G0W0@r2SCAN gives W3SnNa4O12 (Cc) (gap: G0W0) a theoretical least direct gap by G0W0, before the exciton of 5.64 eV.